Computed values

Ca2InSnN (space group P4/mmm, #123) by r2SCAN meta-GGA → enthalpy of formation -0.67 eV/atom
FeBrO2 (space group P2/c, #13) by r²SCAN+U → enthalpy of formation -0.81 eV/atom
TiCuAl (space group Imma, #74) by r2SCAN meta-GGA → enthalpy of formation -0.39 eV/atom
MgNiAl4O8 (space group R3m, #160) by r²SCAN+U → enthalpy of formation -3.03 eV/atom
Zr6C5 (space group C2/m) by N12 → enthalpy of formation -0.85 eV/atom
CdI2-type GeI2 (space group P-3m1) by revPBE (remark: it relaxed far from the starting structure) → enthalpy of formation -0.34 eV/atom [experimental value: formation enthalpy = -88.002 kJ/mol (298 K)]
ScInN2 (space group P4/nmm, #129) by DFT (PBEsol) → enthalpy of formation -0.92 eV/atom
SbP2O7 (space group Pna21) by r2SCAN meta-GGA → enthalpy of formation -2.06 eV/atom
NaMgAlB26C6N20 (space group P312, #149) by r2SCAN meta-GGA → enthalpy of formation -0.97 eV/atom
Mg2Ir3Zn3 (space group Amm2, #38) by r2SCAN meta-GGA → enthalpy of formation -0.31 eV/atom
PtGe3P2 (space group P1, #1) by r2SCAN meta-GGA → enthalpy of formation -0.32 eV/atom
Ca5Cd3Br16 (space group Cm, #8) by r²SCAN+rVV10 → enthalpy of formation -1.81 eV/atom